Calculated properties

RhSnF6 in P-1 was studied in DFT-r2SCAN, where its Rh-site μ_spin magnitude (incl. SOC) equals 0.71 μB and its total spin magnetic moment with spin-orbit coupling equals 1.01 μB per formula unit. Within DFT-HSE06, the Hᵢ-Ge_La complex in A-La₂O₃ (remark: some electrons of Ge_La–H_i(-3) may be the host's own; the host may rearrange around Ge_La–H_i(-3); shallow levels aren't counted) is found to have a minimum stable charge of -3 e.